Calculated properties

Crystal & Symmetry & Method & Result \\
\hline
Cu3InTiSe4 & P21/m & DFT-r2SCAN & volume of the unit cell (Z = 2) 414.2 Å³ \\
hexagonal barium mercury gold arsenide Ba2HgAuAs2 & P-6m2 & SevenNet-0 (machine-learned potential) & unit cell volume 179.4 Å³; number of atoms in the cell 6 \\
Zr3Pd2ZnAl3 & P-62m & DFT-r2SCAN & unit cell volume 158.4 Å³; number of formula units Z 1 \\
MgSrSi & No. 62 & DFT-r2SCAN & unit cell volume 304.4 Å³; number of formula units Z 4 \\